Calculated properties

DFT (r2SCAN) gives Sc3Co2Si3 (space group #63) a mean linear thermal expansion (1000 K) of 9.6 ppm/K and a mean linear thermal expansion (1300 K) of 9.6 ppm/K.

DFT (PBEsol) gives TaW3 (space group #129) a lowest optical phonon at the zone centre (negative if imaginary) of 66.90 cm⁻¹, a resistivity from phonons at 300 K (in the basal plane) of 3.516 μΩ cm, a resistivity from phonons at 300 K (along c) of 4.613 μΩ cm, an electron-phonon coupling constant λ of 0.138 and an electrons' mean free path at 300 K of 32.08 nm.

DFT (r2SCAN) gives the (001) facet of Ba2CaCu2HgO6 (space group #123) (O termination above Ba, from the bulk band edges) a surface ionization energy of 2.94 eV.

DFT (r2SCAN) gives Y2NiPd3Ge4 (space group #115) a colour CIELAB (L*) of 75, a colour CIELAB (a*) of 5, a colour CIELAB (b*) of 6 and a colour CIELAB (C*) of 8.

DFT (r2SCAN) predicts that Sr3Sn2O7 (space group #139) has a shear modulus of 82.0 GPa, a Young's modulus of 206 GPa, a Poisson ratio of 0.26, a density of 5.96 g/cm³, a hydrostatic bulk modulus of 140 GPa and a universal anisotropy index of 0.08.

r²SCAN with HSE06 band edges predicts that a Ge-on-Cu antisite in BaCu2GeS4 (space group #152) has a unpaired electrons (charge +1) of 0.00, a unpaired electrons (charge 0) of 1 and a unpaired electrons (charge -1) of 0.00.

DFT (r2SCAN) gives Zr2Cr4Zn3C3 (space group #15) a formation energy of -0.34 eV/atom.

r²SCAN+rVV10 gives Ca5Sn2Bi2 (space group #64) a nearest neighbours (Sn–Sn) of 2.83 Å and a nearest neighbours (Ca–Bi) of 3.23 Å.

hybrid DFT (HSE06) predicts that Zr2At3Cl3 (space group #38) has a calculated band gap of 0.72 eV.

hybrid DFT (HSE06) gives Tl2Pb2OsO6 (space group #12) a calculated band gap of 0.00 eV.

r²SCAN+U gives Ba2FeMoO6 (space group #71) a nearest neighbours (Mo–O) of 1.93 Å, a nearest neighbours (Fe–O) of 2.12 Å and a nearest neighbours (Ba–O) of 2.85 Å.

r²SCAN+U predicts that RbInNpCl6 (space group P42nm) has a sizes of spin moments (with spin-orbit coupling, Np) of 2.74 μB and a net spin moment (with spin-orbit coupling) of 2.87 μB per formula unit.